First-principles data

NbMo₃Ga₃ (P6̄m2) by r2SCAN+rVV10 → net moment per formula unit 0.00 μB
Ca2BiVO6 (Cmc21) by r²SCAN → net moment per formula unit 0.00 μB
NiB₃₆N₃₆ (C2/m) by vdW-DF-cx → net moment per formula unit 0.00 μB
Zr₄Co₇Si₆ (Im3̄m) by r²SCAN → net moment per formula unit 0.87 μB
Cs5MnSe4 (I-4) by GGA-PBE → net moment per formula unit 4.0 μB
RhAuZn₂ (Fm3̄m) by r²SCAN → net moment per formula unit 0.00 μB
PbAs2O4 (P21/c) by r2SCAN+rVV10 → net moment per formula unit 0.00 μB
Tl₃InCl₆ (P312) by HSEsol → net moment per formula unit 0.00 μB